First-principles data

DFT-r2SCAN predicts that Hf1 Mo3 N6 V2 [P3m1] has a unit cell volume of 118.0 Å³ and a number of formula units Z of 1. r2SCAN+rVV10 gives Bi1 Ca3 P1 [R-3c] a unit cell volume (hexagonal axes, 30 atoms) of 930.9 Å³. DFT-r2SCAN predicts that Rb3NaRu2O8 [P-3m1] has a unit cell volume of 251.0 Å³ and a number of formula units Z of 1. DFT-r2SCAN gives At1 Br5 Li6 [C2/m] a unit cell volume (24 atoms) of 535.0 Å³. MACE-MPA-0 (machine-learned potential) gives Ag1 Cu2 Ni1 [R3m] a unit cell volume (hexagonal axes) of 160.4 Å³ and a number of atoms in the cell of 12. DFT-r2SCAN gives Fe1 Ge2 Mn5 [Amm2] a unit cell volume of 223.4 Å³ and a number of formula units Z of 2. r2SCAN+rVV10 predicts that C31H26N2O4S2 [P1] has a unit cell volume (Z = 1) of 608.4 Å³. PET-OMAD-S (machine-learned potential) predicts that ZrNb2N3 [P-3m1] has a unit cell volume (Z = 1) of 65.30 Å³. SevenNet-l3i5 (machine-learned potential) predicts that Bi1 Lu1 O4 [C2/c] has a unit cell volume of 312.5 Å³, a number of formula units Z of 4 and a volume per atom of 13.02 Å³. vdW-DF3-opt2 predicts that Cs1 Hg2 In1 Se4 [I222] has a unit cell volume (16 atoms) of 532.9 Å³. DFT-PBEsol predicts that Cd1 Hg1 S1 Se1 [P3m1] has a unit cell volume of 109.1 Å³ and a number of formula units Z of 1. DFT-HSE06 gives Ta3BC3 [Imm2] a unit cell volume of 146.2 Å³ and a number of atoms in the cell of 14. r2SCAN+rVV10 predicts that AlB2-type MnB2 has a unit cell volume of 23.46 Å³, a number of atoms in the cell of 3 and a volume per atom of 7.820 Å³. r2SCAN+rVV10 gives P2 Sc3 Te1 [P63/mmc] a unit cell volume (12 atoms) of 246.7 Å³. MACE-MPA-0 (machine-learned potential) predicts that Sb1 Y1 Zn6 [P4/mmm] has a unit cell volume of 152.6 Å³, a number of formula units Z of 1 and a volume per atom of 19.07 Å³. DFT-PBEsol gives Ag1 O3 Ta1 [R-3c] a unit cell volume (hexagonal axes, 30 atoms) of 358.6 Å³. DFT-r2SCAN gives Ba3 La4 O9 [P-3m1] a unit cell volume (16 atoms) of 292.3 Å³. DFT-r2SCAN gives Ca1 F1 Ir1 O3 [Pbcn] a unit cell volume (Z = 8) of 589.9 Å³. DFT-PBEsol predicts that Al1 Ga1 In2 S4 [I-42m] has a unit cell volume of 354.7 Å³ and a number of atoms in the cell of 16. DFT-HSE06 gives Al2 Ga2 Sb2 Sn1 Te1 [C2] a unit cell volume of 474.9 Å³ and a number of atoms in the cell of 16. optB88-vdW predicts that Ag1 Cu1 Ti1 [P3m1] has a unit cell volume (Z = 1) of 46.80 Å³. DFT-r2SCAN gives P4 Ru1 Si4 [P1] a unit cell volume of 151.4 Å³, a number of formula units Z of 1 and a volume per atom of 16.82 Å³. MS-PBEl predicts that I2 Li4 O1 [I4/mmm] (remark: doubtful: it relaxed to a cell whose proportions differ from the given one's by over 8%) has a unit cell volume of 281.4 Å³ and a number of atoms in the cell of 14. revPBE predicts that Ru1 S2 [Pnnm] has a unit cell volume of 95.26 Å³ and a number of formula units Z of 2. DFT-r2SCAN predicts that Al2 Sn1 Te1 [I-42d] has a unit cell volume of 485.5 Å³ and a number of formula units Z of 4. DFT-r2SCAN predicts that HfMoB4 [P6/mmm] has a unit cell volume (Z = 1) of 55.60 Å³ and a volume per atom of 9.267 Å³. DFT-r2SCAN gives Nb1 P1 [I41md] a unit cell volume of 127.7 Å³ and a number of atoms in the cell of 8. rigid-ion Morse (force field) predicts that O4 Si1 Ti1 [P63mc] has a unit cell volume (12 atoms) of 240.2 Å³. DFT-HSE06 gives Mg4Se3S [R3m] a unit cell volume (hexagonal axes, 24 atoms) of 611.3 Å³. HSE06+D3 predicts that I5 In2 La1 [Amm2] has a unit cell volume of 1191 Å³ and a number of atoms in the cell of 32. DFT-r2SCAN gives Sr2SnO2S2 [C2/m] a unit cell volume (Z = 2) of 279.3 Å³. DFT-PBEsol gives Br6 Pd1 Pt1 [R-3] a unit cell volume (hexagonal axes, Z = 3) of 582.1 Å³.